Computed values

Calculations on delafossite PdCoO2 (space group R-3m) (uniaxial strain ε = +2% along [0001]) with DFT (PBEsol) yield an average DOS within approximately ±0.2 eV of the Fermi level of 0.197 states/eV per atom, a Fermi velocity averaged over the Fermi surface of 4.460 10⁵ m/s, a ΔE vs. the undeformed cell of 5.602 meV atom⁻¹ and a uniaxial stress (+ tensile, − compressive) of 9.119 GPa.
With r²SCAN+rVV10 with HSE06 band edges, we obtain for a substitutional La impurity at the Sr site in Sr3AlSb3 (space group Cmce) (16g site at (0.18, 0.2, 0.87)) (remark: further charges may be stable) an unpaired electron number in the q = +1 state of 0.00 and an unpaired electron number in the q = 0 state of 1.